Calculations on CIn2Ru2Y (P4/mmm, no. 123) with SevenNet-0 (machine-learned potential) yield a lowest ω_opt(Γ) (< 0 if imaginary) of -50.49 cm^-1.
Calculations on FeSi2 (Fm-3m) (+3.6% biaxial strain in the (001) plane, other dimensions held) with HSE06 hybrid DFT (remark: doubtful: differences from other cells or methods may come from unequal k-meshes, smearings or other settings) yield a lowest ω_opt(Γ) (< 0 if imaginary) of 203.7 cm^-1.
Calculations on Ge3SeTe2 (Immm, no. 71) with PET-OMAD-S (machine-learned potential) yield a lowest ω_opt(Γ) (< 0 if imaginary) of -99.13 cm^-1.
Calculations on CdSeTeZn (I2_12_12_1, no. 24) (external pressure of 2 GPa) with Stillinger-Weber (force field) yield a lowest ω_opt(Γ) (< 0 if imaginary) of 91.94 cm^-1.
With MACE-MPA-0 (machine-learned potential), we obtain for Ca2NiPtGa (Imm2) (at 6 GPa) a lowest ω_opt(Γ) (< 0 if imaginary) of 95.35 cm^-1.
Calculations on CdHgMg4S6 (P3m1) with r2SCAN meta-GGA yield a lowest ω_opt(Γ) (< 0 if imaginary) of 25.14 cm^-1.
With HSE06 hybrid DFT, we obtain for L12 Mn3Pt (Pm-3m) (+1.2% uniaxial strain along [110]) a lowest ω_opt(Γ) (< 0 if imaginary) of 112.2 cm^-1.
Calculations on Sr4ZnIn (P4/mmm) (+1.2% uniaxial strain along [001]) with DFT (PBEsol) yield a lowest ω_opt(Γ) (< 0 if imaginary) of 34.11 cm^-1.
With HSE06+D3(BJ), we obtain for P4Se3 (Pnma, no. 62) (same cell size and shape as As4Se3) a lowest ω_opt(Γ) (< 0 if imaginary) of 27.02 cm^-1.
With r2SCAN meta-GGA, we obtain for CaMnP2Rh (I-4m2, no. 119) (+1% [100] uniaxial strain, lateral dimensions fixed) a lowest ω_opt(Γ) (< 0 if imaginary) of 167.3 cm^-1.
Calculations on Ag4As2Ba (R-3m, no. 166) with HSE06 hybrid DFT yield a lowest ω_opt(Γ) (< 0 if imaginary) of 38.13 cm^-1.
Calculations on CuGaMg4 (I422, no. 97) ((100) plane strained biaxially by +3%, remaining dimensions unchanged) with r2SCAN meta-GGA yield a lowest ω_opt(Γ) (< 0 if imaginary) of 98.10 cm^-1.
Calculations on AlGeLa (I4_1md, no. 109) (same cell size and shape as LaNiGe) with DFT (PBEsol) yield a lowest ω_opt(Γ) (< 0 if imaginary) of 90.41 cm^-1.
Calculations on AuInSn (P4/nmm) with PET-OMAD-S (machine-learned potential) yield a lowest ω_opt(Γ) (< 0 if imaginary) of 31.13 cm^-1.
With r2SCAN meta-GGA, we obtain for AlGa3P4 (P3m1, no. 156) ([0001]–[1-100] shear strain: +3.6%) a lowest ω_opt(Γ) (< 0 if imaginary) of 66.61 cm^-1.
As measured, Al2O4Sr (P21) has a refractive index of 1.649 (at 589 nm, least principal value). With DFT (PBEsol), we obtain for Al2O4Sr (Pnma, no. 62) a lowest ω_opt(Γ) (< 0 if imaginary) of 103.2 cm^-1, a mean clamped-ion dielectric constant of 3.691 and a static refractive index n(0) averaged over directions of 1.921.
Calculations on O (Cmcm) (at 1.5 GPa) with r²SCAN+D3(BJ) yield a lowest ω_opt(Γ) (< 0 if imaginary) of 117.5 cm^-1.
With r2SCAN meta-GGA, we obtain for O12Sc5WY (P1, no. 1) ((001) plane strained biaxially by +2%, remaining dimensions unchanged) a lowest ω_opt(Γ) (< 0 if imaginary) of 115.2 cm^-1, a mean clamped-ion dielectric constant of 4.684 and a static refractive index n(0) averaged over directions of 2.164.
Calculations on GeS4Tl2Zn (I-42m, no. 121) with DFT-LDA yield a lowest ω_opt(Γ) (< 0 if imaginary) of 12.35 cm^-1.
Calculations on Ca2CuO3 (Immm, no. 71) (-1% (100) biaxial strain) with CHGNet 0.3.0 (machine-learned potential) yield a lowest ω_opt(Γ) (< 0 if imaginary) of 110.0 cm^-1.
Calculations on Hg2Mg2Se3Te (R3m, no. 160) (+2% (11-20) biaxial strain) with r2SCAN meta-GGA yield a lowest ω_opt(Γ) (< 0 if imaginary) of 19.30 cm^-1.
Calculations on Au3CsRb2Sb2 (R-3m, no. 166) with r2SCAN meta-GGA yield a lowest ω_opt(Γ) (< 0 if imaginary) of 25.16 cm^-1, a mean clamped-ion dielectric constant of 7.464 and a static refractive index n(0) averaged over directions of 2.732.
Calculations on AgCu2Pd3 (P-3m1, no. 164) ([11-20]–[0001] shear strain: +2.4%) with EAM (force field) yield a lowest ω_opt(Γ) (< 0 if imaginary) of 39.34 cm^-1.
With PET-OMAD-S (machine-learned potential), we obtain for B4In2P3Sb3 (P3m1, no. 156) a lowest ω_opt(Γ) (< 0 if imaginary) of 38.54 cm^-1.